First-principles data

At the hybrid DFT (HSE06) level, orthorhombic Li2Ga [Cmcm] (+2% uniaxial strain along [010]) shows a lowest zone-center optical phonon frequency (negative if imaginary) of 79.62 cm^-1.
According to DFT (PBEsol), wurtzite cadmium(II) sulfide [P63mc] (+0.75% shear strain between [0001] and [1-100]) has a lowest zone-center optical phonon frequency (negative if imaginary) of 43.93 cm^-1, an isotropic average of the lattice thermal conductivity tensor at 300 K of 12.94 W m-1 K-1, a 300 K lattice thermal conductivity (LTC) transverse to the c axis of 12.77 W m-1 K-1, a lattice thermal conductivity parallel to c (300 K) of 13.27 W m-1 K-1 and a directionally averaged lattice thermal conductivity at 300 K without isotope scattering of 13.57 W m-1 K-1. In the lab, unstrained CdS (P63mc) shows a thermal conductivity of 0.2 W/(cm K) (300 K). In the lab, unstrained CdS (greenockite, P63mc) shows a thermal conductivity of 14 W/(m K) (in the basal plane). In the lab, unstrained CdS (wurtzite, P63mc) shows a thermal conductivity of 0.2 W/(cm K) (along c).
According to DFT (PBEsol), orthorhombic Ta2O5 (tantalum(V) oxide) [Cmmm] (+1.2% shear strain between [100] and [010]) has a lowest zone-center optical phonon frequency (negative if imaginary) of 13.67 cm^-1, an isotropic average of the lattice thermal conductivity tensor at 300 K of 13.03 W m-1 K-1 and a directionally averaged lattice thermal conductivity at 300 K without isotope scattering of 13.04 W m-1 K-1. Measurements on Ta2O5 (phase not stated) find a thermal conductivity of 0.2 W/(m K) (thin film coating, photothermal displacement).
At the DFT (PBEsol) level, Ni2AuAl [P4/mmm] (on the lattice of Ni2AuGa) shows a lowest zone-center optical phonon frequency (negative if imaginary) of 118.2 cm^-1.
At the DFT (PBEsol) level, tetragonal Mg4Au3Ga [P4/mmm] shows a lowest zone-center optical phonon frequency (negative if imaginary) of 46.31 cm^-1.
At the DFT (r2SCAN) level, KF2 [R-3m] shows a lowest zone-center optical phonon frequency (negative if imaginary) of 61.67 cm^-1, a one-third of the trace of the high-frequency dielectric tensor of 2.460 and an orientationally averaged refractive index in the long-wavelength limit of 1.569.
At the hybrid DFT (HSE06) level, Mn2CoGe [F-43m] (+4.5% shear strain between [110] and [001]) (remark: doubtful: the run may have ended in a false, metastable or unconverged electronic or spin state) shows a lowest zone-center optical phonon frequency (negative if imaginary) of 125.9 cm^-1.
According to SevenNet-l3i5 (machine-learned potential), MgTiCuZn [F-43m] has a lowest zone-center optical phonon frequency (negative if imaginary) of 121.3 cm^-1.
According to PET-MAD-S 1.6 (machine-learned potential), monoclinic Ca3IrSn3 [C2/m] has a lowest zone-center optical phonon frequency (negative if imaginary) of 42.35 cm^-1.
According to DFT (r2SCAN), Na2UO4 [Pbam] (+4.5% shear strain between [010] and [100]) has a lowest zone-center optical phonon frequency (negative if imaginary) of 57.61 cm^-1, a one-third of the trace of the high-frequency dielectric tensor of 3.581 and an orientationally averaged refractive index in the long-wavelength limit of 1.892.
At the SG4 level, tetragonal LiNi2P2 [I4/mmm] (+4.5% biaxial strain in the (001) plane, other dimensions held) shows a lowest zone-center optical phonon frequency (negative if imaginary) of 134.9 cm^-1.
According to SevenNet-0+D3(BJ) (machine-learned potential), orthorhombic RuNO2F6 [Cmmm] (at 1.5 GPa) has a lowest zone-center optical phonon frequency (negative if imaginary) of -33.77 cm^-1.
According to r2SCAN+rVV10, monoclinic CoSi2N2S2 [C2/m] (at 2 GPa) has a lowest zone-center optical phonon frequency (negative if imaginary) of 104.6 cm^-1.
According to DFT (PBEsol), Ti2CuGe [P4/mmm] (+0.5% biaxial strain in the (001) plane) has a lowest zone-center optical phonon frequency (negative if imaginary) of 116.5 cm^-1.
At the DFT (PBEsol) level, tetragonal Ti3Pt4 [I4/mmm] shows a lowest zone-center optical phonon frequency (negative if imaginary) of 64.84 cm^-1.
According to PET-OMAD-S (machine-learned potential), rhombohedral Nb2W5 [R-3m] has a lowest zone-center optical phonon frequency (negative if imaginary) of 125.1 cm^-1.